| compound | symmetry | functional | magnetic moment [μB per formula unit] |
|---|---|---|---|
| MnO2 | Fd-3m | BEEF-vdW | 0.00 |
| CoRuAlSi | Pmmm | r2SCAN | 0.00 |
| GdPt | Pnma | rev-vdW-DF2 | 7.13 |
| Sr2ZnGeS5 | P4/nmm | r2SCAN | 0.00 |